{"compound": "bilayer with MoxW1−xS2 (x = 0.25) on top of WSe2", "method": "r2SCAN+rVV10", "interlayer binding energy per unit area [meV/Å²]": 17.73, "interlayer separation [Å]": 3.50, "interfacial dipole shift [eV]": 0.02}
{"compound": "galena (PbS)", "system": "(111) facet, terminated by a half-occupied layer of Pb over S", "method": "r2SCAN+rVV10", "outward relaxation of surface Pb atoms relative to the slab center [Å]": -0.33}